When tetragonal Cs$_2$K$_2$OAt$_2$ (I4/mmm, tetragonal) (at the lattice parameters of Cs$_2$Rb$_2$OAt$_2$) is calculated with PBE0, the computed band gap is 2.9 eV.